{"compound": "ordered Hf0.875Zr0.125O2", "space_group": "P1", "method": "r²SCAN", "RMS displacement per Cartesian direction of O atoms at 0 K [pm]": 5.1, "RMS displacement per Cartesian direction of O atoms at 300 K [pm]": 6.8, "RMS displacement per Cartesian direction of Zr atoms at 0 K [pm]": 3.1, "RMS displacement per Cartesian direction of Zr atoms at 300 K [pm]": 5.3, "RMS displacement per Cartesian direction of Hf atoms at 0 K [pm]": 2.6, "RMS displacement per Cartesian direction of Hf atoms at 300 K [pm]": 5.2}
{"compound": "NaBa3NbO6", "space_group": "R-3c", "method": "r²SCAN", "RMS displacement per Cartesian direction of O atoms at 0 K [pm]": 6.2, "RMS displacement per Cartesian direction of O atoms at 300 K [pm]": 9.6, "RMS displacement per Cartesian direction of Na atoms at 0 K [pm]": 6.3, "RMS displacement per Cartesian direction of Na atoms at 300 K [pm]": 10.7, "RMS displacement per Cartesian direction of Nb atoms at 0 K [pm]": 3.3, "RMS displacement per Cartesian direction of Nb atoms at 300 K [pm]": 6.6}
{"compound": "IrSbTe", "space_group": "P213", "method": "r²SCAN", "RMS displacement per Cartesian direction of Sb atoms at 0 K [pm]": 3.1, "RMS displacement per Cartesian direction of Sb atoms at 300 K [pm]": 6.0, "RMS displacement per Cartesian direction of Te atoms at 0 K [pm]": 3.1, "RMS displacement per Cartesian direction of Te atoms at 300 K [pm]": 5.9, "RMS displacement per Cartesian direction of Ir atoms at 0 K [pm]": 2.7, "RMS displacement per Cartesian direction of Ir atoms at 300 K [pm]": 5.4}
{"compound": "benitoite-type BaSi4O9", "method": "r²SCAN", "RMS displacement per Cartesian direction of O atoms at 0 K [pm]": 5.5, "RMS displacement per Cartesian direction of O atoms at 300 K [pm]": 8.4, "RMS displacement per Cartesian direction of Si atoms at 0 K [pm]": 3.9, "RMS displacement per Cartesian direction of Si atoms at 300 K [pm]": 5.9, "RMS displacement per Cartesian direction of Ba atoms at 0 K [pm]": 3.9, "RMS displacement per Cartesian direction of Ba atoms at 300 K [pm]": 9.4}
{"compound": "LiAlP2S6", "space_group": "C2/c", "method": "r²SCAN", "RMS displacement per Cartesian direction of Li atoms at 0 K [pm]": 10.4, "RMS displacement per Cartesian direction of Li atoms at 300 K [pm]": 16.9, "RMS displacement per Cartesian direction of Al atoms at 0 K [pm]": 5.5, "RMS displacement per Cartesian direction of Al atoms at 300 K [pm]": 10.7, "RMS displacement per Cartesian direction of P atoms at 0 K [pm]": 4.7, "RMS displacement per Cartesian direction of P atoms at 300 K [pm]": 9.8}
{"compound": "LaYV2O8", "space_group": "I-4m2", "method": "r²SCAN", "RMS displacement per Cartesian direction of La atoms at 0 K [pm]": 3.2, "RMS displacement per Cartesian direction of La atoms at 300 K [pm]": 7.1}
{"compound": "Mg3Nb6O11", "space_group": "P-3m1", "method": "r²SCAN", "remark": "By 300 K the gap moves by over half of itself, which is too much for a theory of second order", "RMS displacement per Cartesian direction of O atoms at 0 K [pm]": 5.2, "RMS displacement per Cartesian direction of O atoms at 300 K [pm]": 6.9, "RMS displacement per Cartesian direction of Mg atoms at 0 K [pm]": 4.8, "RMS displacement per Cartesian direction of Mg atoms at 300 K [pm]": 6.8, "RMS displacement per Cartesian direction of Nb atoms at 0 K [pm]": 3.0, "RMS displacement per Cartesian direction of Nb atoms at 300 K [pm]": 5.2}